Calculated properties

1. ScIrZn2 in Fm-3m: GGA-PBEsol net magnetic moment 0.00 μB/atom
2. Pd, -1% biaxial strain in the (001) plane: r2SCAN meta-GGA phonon-limited resistivity at 300 K 9.7 μΩ cm; vs experiment: unstrained Pd (Fm-3m): resistivity = 10.8 μΩ cm (bulk value)
3. HfONH in Pnma: r2SCAN meta-GGA computed least direct gap 3.06 eV, computed band gap with spin-orbit coupling 2.96 eV
4. auricupride (AuCu3): GGA-PBEsol (remark: without LO-TO splitting) highest zone-center phonon frequency 227 cm-1